With DFT-r2SCAN, we obtain for Ga2 In1 P3 [C2, #5] a cell volume V (Z = 4) of 526.9 Å³. Calculations on Au4 Ba1 Na2 [I4/mmm, #139] with DFT-r2SCAN yield a unit cell volume (14 atoms) of 322.0 Å³. Calculations on half-Heusler MnCoSb with DFT-r2SCAN yield a unit-cell volume (12 atoms) of 199.7 Å³. Calculations on 6R-PbI2 [R-3m, #166] with rev-vdW-DF2 yield a unit cell volume (hexagonal axes, Z = 3) of 384.3 Å³ and a volume per atom of 42.70 Å³. Calculations on Ba2LaAg5S6 [C2/m] with r²SCAN+rVV10 yield a cell volume V of 657.7 Å³ and a number of atoms in the cell of 28. Calculations on Ag2CuAl3 [Pm] with r²SCAN+D3(BJ)-ATM yield a volume of the unit cell of 91.53 Å³ and a number of atoms in the cell of 6. With PET-OMat-S (machine-learned potential), we obtain for γ-TiCu [P4/nmm, #129] a cell volume V (4 atoms) of 57.37 Å³. Calculations on Ni1 Si1 [Pmmn, #59] with PET-OMat-S (machine-learned potential) yield a cell volume (4 atoms) of 46.26 Å³. Calculations on S2 V1 [P-3m1, #164] with DFT (LDA) yield a unit cell volume (3 atoms) of 46.44 Å³ and a volume per atom of 15.48 Å³. Calculations on S3 Sb2 [R-3c, #167] with MACE-MPA-0 (machine-learned potential) (remark: doubtful: it relaxed to a cell whose proportions differ from the given one's by over 8%) yield a unit cell volume (hexagonal axes, 30 atoms) of 854.0 Å³ and a volume per atom of 28.47 Å³. Calculations on Al1 Mn1 Ni1 W1 [F-43m, #216] with MACE-MPA-0 (machine-learned potential) yield a unit cell volume of 204.2 Å³ and a number of atoms in the cell of 16. With DFT-r2SCAN, we obtain for NbIO6 [R-3] a volume of the unit cell (hexagonal axes) of 297.8 Å³, a number of formula units Z of 3 and a volume per atom of 12.41 Å³.